Simulation summary

1. trigonal Ba3Fe2ScO9 in P-3m1: r²SCAN+U stiffness matrix element C11 252 GPa, stiffness matrix element C12 80.2 GPa, stiffness matrix element C13 70.5 GPa, stiffness matrix element C33 273 GPa, stiffness matrix element C44 78.2 GPa, stiffness matrix element C14 17.6 GPa
2. monoclinic InB5O8(OH)2 in C2: r2SCAN stiffness matrix element C11 343 GPa, stiffness matrix element C12 123 GPa, stiffness matrix element C13 104 GPa, stiffness matrix element C22 415 GPa, stiffness matrix element C23 102 GPa, stiffness matrix element C33 365 GPa
3. orthorhombic LaYAuSi3 in Fmmm: r2SCAN stiffness matrix element C44 54.0 GPa, stiffness matrix element C55 71.3 GPa, stiffness matrix element C66 64.9 GPa
4. trigonal Ba3ScZr2O9 in P-3m1: r2SCAN stiffness matrix element C11 258 GPa, stiffness matrix element C12 88.8 GPa, stiffness matrix element C13 97.4 GPa, stiffness matrix element C33 252 GPa, stiffness matrix element C44 92.8 GPa, stiffness matrix element C14 -11.2 GPa
5. orthorhombic Sr2CuNiN2 in Pmmm: r2SCAN stiffness matrix element C11 263 GPa, stiffness matrix element C12 38.0 GPa, stiffness matrix element C13 47.5 GPa, stiffness matrix element C22 204 GPa, stiffness matrix element C23 54.5 GPa, stiffness matrix element C33 145 GPa
6. NiAu2GaO6 in C2/c: r²SCAN+U stiffness matrix element C46 23.9 GPa
7. orthorhombic Sr2Au2Sn in Immm: r2SCAN stiffness matrix element C11 89.0 GPa, stiffness matrix element C12 48.1 GPa, stiffness matrix element C13 38.3 GPa, stiffness matrix element C22 72.7 GPa, stiffness matrix element C23 32.1 GPa, stiffness matrix element C33 81.7 GPa
8. YMgPt4 in F-43m: r2SCAN stiffness matrix element C11 248 GPa, stiffness matrix element C12 142 GPa, stiffness matrix element C44 81.0 GPa
9. cubic K6Na14ZnTl18 in Pm-3: r2SCAN stiffness matrix element C11 37.2 GPa, stiffness matrix element C12 10.1 GPa, stiffness matrix element C44 14.8 GPa
10. NdScSi in I4/mmm: r2SCAN stiffness matrix element C11 123 GPa, stiffness matrix element C12 46.2 GPa, stiffness matrix element C13 39.0 GPa, stiffness matrix element C33 152 GPa, stiffness matrix element C44 43.5 GPa, stiffness matrix element C66 70.7 GPa
11. orthorhombic SrY4S6 in Cmcm: r2SCAN stiffness matrix element C11 143 GPa, stiffness matrix element C12 55.3 GPa, stiffness matrix element C13 38.0 GPa, stiffness matrix element C22 116 GPa, stiffness matrix element C23 50.5 GPa, stiffness matrix element C33 115 GPa
12. hexagonal Zr3Pd2PtZn3 in P-62m: r2SCAN stiffness matrix element C11 212 GPa, stiffness matrix element C12 120 GPa, stiffness matrix element C13 127 GPa, stiffness matrix element C33 153 GPa, stiffness matrix element C44 55.1 GPa